Simulation summary

We ran an independent-particle absorption spectrum (r2SCAN, shifted to HSE06's gap) on AlSnSbO$_{6}$ [P312] (gap: HSE06, wavelength: 589, thickness: 500) and found that its calculated offset of the absorption edge above E$_{g}$ is 0.12 eV, its polarization anisotropy of the absorption onset is 0.55 eV, its optical absorption coefficient α at 589 nm is 0.00 per μm, its photovoltaic efficiency limit for an absorber thickness of 500 nm is 0.7 %, its refractive index at a wavelength of 589 nm is 1.94 and its birefringence at 589 nm is 0.052. We ran an independent-particle absorption spectrum (PBEsol, shifted to HSE06's gap) on the yttrium scandium sulfide YScS$_{3}$ [Cmcm] (gap: HSE06, wavelength: 589, thickness: 500) and found that its calculated offset of the absorption edge above E$_{g}$ is 1.15 eV, its refractive index at a wavelength of 589 nm is 3.16 and its birefringence at 589 nm is 0.182. We ran an independent-particle absorption spectrum (r2SCAN+rVV10, shifted to HSE06's gap) on the mercury zinc chloride HgZn$_{2}$Cl$_{6}$ [C2/m] (gap: HSE06, wavelength: 589, thickness: 500) and found that its calculated offset of the absorption edge above E$_{g}$ is 0.45 eV, its polarization anisotropy of the absorption onset is 0.18 eV, its optical absorption coefficient α at 589 nm is 0.00 per μm, its photovoltaic efficiency limit for an absorber thickness of 500 nm is 0.0 %, its refractive index at a wavelength of 589 nm is 1.93 and its birefringence at 589 nm is 0.123.